Simulation summary

Tl9GdSe6 [I4/m, tetragonal] | r2SCAN+rVV10 | total spin moment per formula unit: 7.00 μB
Na2CoTiO4 [Pc, monoclinic] | DFT-r2SCAN | magnetic moment per formula unit: 0.00 μB
Ta3C2O [C2/m, monoclinic] | DFT-r2SCAN | magnetic moment per formula unit: 0.00 μB
SrEu2Cd8Sn3 [Pnnm] | PBE+U | total magnetic moment: 0.00 μB per formula unit
SbOF [P21/c] | DFT-PBE | magnetic moment: 0.00 μB per formula unit
GeV2O4F2 [Pnma, orthorhombic] | r2SCAN+U | net magnetic moment: 0.00 μB per formula unit
BaNb2MoO6 [Cmcm, orthorhombic] | DFT-r2SCAN | total magnetic moment: 0.00 μB per formula unit
GaVSe4 [P-1, triclinic] | DFT-PBEsol | magnetic moment per formula unit: 0.02 μB
RuTiAl [I4mm, tetragonal] | TM (remark: another spin order may be lower) | net magnetisation per formula unit: 0.79 Bohr magnetons
La8Ni2Rh [C2/m, monoclinic] | DFT-r2SCAN | total magnetic moment: 1.18 μB/formula unit
calcium gallate (CaGa2O4) [P2_1/m, monoclinic] | DFT-r2SCAN | magnetic moment: 0.00 μB/formula unit
LaBiS2I2 [Pmm2, orthorhombic] | r2SCAN+D4 | net magnetic moment: 0.00 μB per formula unit